DFT results

Mg3NF3(100) [Pm-3m] with a MgSe(100) [Fm-3m] overlayer by r2SCAN+rVV10 with HSE06 band edges → hole barrier from MgSe into Mg3NF3 1.20 eV, electron barrier from Mg3NF3 into MgSe -1.74 eV
P-3m1 La2O2S(0001) on P43212 Y2Ge2O7(100) by r2SCAN+rVV10 with HSE06 band edges → hole barrier from La2O2S into Y2Ge2O7 2.36 eV, electron barrier from Y2Ge2O7 into La2O2S 0.611 eV
YCrO3(001) [Pnma] with a Si3N4(10-10) [P31c] overlayer by r2SCAN+rVV10 with HSE06 band edges → hole barrier from Si3N4 into YCrO3 1.14 eV, electron barrier from YCrO3 into Si3N4 2.85 eV
Fdd2 Sr3As4(010) on Pmc21 ScAlN2(100) [wurtzite (11-20)] by r2SCAN+rVV10 with HSE06 band edges → hole barrier from Sr3As4 into ScAlN2 2.29 eV, electron barrier from ScAlN2 into Sr3As4 -0.794 eV